First-principles data

| crystal | space group | case | theory | remark | result | experiment |
|---|---|---|---|---|---|---|
| Ta3Co | Fm-3m | - | DFT (PBE) | - | largest atomic moment 0.70 μB; magnetisation 0.08 T; size of the spin polarisation at Fermi level 5 %; lead of parallel spins over the best other order 7 meV per magnetic atom | - |
| lead bromide (PbBr2) | Pnma | freestanding sheet, 1 layer | DFT-LDA | - | cleavage energy 0.18 J/m² | - |
| 3R-WS2 | R3m | sheet, 3 layers | PBE+D3(BJ) | - | cleavage energy 0.58 J/m² | - |
| AlO(OH) | Cmc21 | - | r2SCAN+rVV10 | - | hole self-trapping energy 0.69 eV; depth of the self-trapped hole's level 2.89 eV | - |
| CsCaHCl2 | P4/mmm | - | the Bethe-Salpeter equation (on r2SCAN's bands) | - | binding energy of the lowest singlet exciton by the Bethe-Salpeter equation 1.272 eV; height of the first bright exciton above the lowest singlet 0.000 meV; separation of the lowest singlet from the first that isn't dark 0.000 meV; total oscillator strength of the first bright exciton 2.44 per nm³; best-polarised oscillator strength of the first bright exciton 3.7 per nm³; height of the lowest singlet exciton above the lowest triplet 443.7 meV | - |
| Zr-Mn-Co-Ir compound Zr2Mn3Co3Ir2 | Imm2 | - | r2SCAN meta-GGA | - | formation energy -0.44 eV per atom | - |
| TlPbI3 | Cmcm | - | rev-vdW-DF2 | - | density 6.40 g/cm³; energy above competing phases 0 meV/atom | density 6.39 g/cm³ (single crystal) |
| La-Pt-Bi compound La5Pt2Bi | I4/mcm | - | DFT (PBE) | - | calculated band gap 0.00 eV | - |
| titanium molybdenum carbide (TiMoC) | I-4m2 | on the lattice of VMoC | DFT (PBEsol) | - | density of states within about 0.2 eV of the Fermi level 0.576 states/eV per atom; Drude plasma energy (mean over directions) 3.425 eV; Drude plasma energy (in the basal plane) 3.667 eV; Drude plasma energy (along c) 2.879 eV; resistivity times mean free path, ρλ (mean over directions) 13.36 10⁻¹⁶ Ω m²; resistivity times mean free path, ρλ (in the basal plane) 12.50 10⁻¹⁶ Ω m² | - |
| Ti2BC | C2/m | - | r2SCAN meta-GGA | the magnetic order is undecided | largest atomic moment 0.18 μB; magnetisation 0.00 T; size of the spin polarisation at Fermi level 0.0 %; lead of parallel spins over the best other order -1.9 meV per magnetic atom | - |
| BaSe | Fm-3m | on the lattice of BaS | r2SCAN meta-GGA | - | shear modulus (Hill average) 26.98 GPa; Young's modulus (Hill average) 70.23 GPa; elastic constant C11 140.2 GPa; elastic constant C12 18.38 GPa; elastic constant C44 14.52 GPa | - |
| BiSc3SeTe5 | Cm | freestanding sheet, 1 layer | DFT-LDA | - | cleavage energy 0.27 J/m² | - |